DFT (r2SCAN) run on tantalum (Ta) in Im-3m, cubic, diffusion of the Sn_Ta-Va_Ta complex, bcc finished: 3D migration barrier = 1.02 eV, highest transition-state energy among solute hops = 0.72 eV, diffusional activation energy = 3.72 eV, formation energy of a vacancy = 3.05 eV, solute-vacancy binding energy (positive when binding is favorable) = 0.34 eV
hybrid DFT (HSE06) run on boron arsenide (BAs), diffusion of interstitial Mo, zinc-blende, charge state +1, unpaired electrons: 1 (remark: If the spin changes on the way, to 3 unpaired electrons, the barrier in r2SCAN could be as low as 3.10 eV; If the spin changes on the way, to 3 unpaired electrons, the barrier in HSE06 could be as low as 3.05 eV; this method missed its lab check) finished: 3D migration barrier = 3.38 eV